When C₂₆H₁₈N₈O₆ (P-1) is calculated with r2SCAN+rVV10 shifted to the HSE06 gap, the refractive index at long wavelengths is 1.95, the electronic permittivity is 3.81, the birefringence at long wavelengths is 0.408, the birefringence at 589 nm is 1.392, the onset of direct absorption at 1 per μm is 1.76 eV and the calculated onset above band gap is 0.02 eV.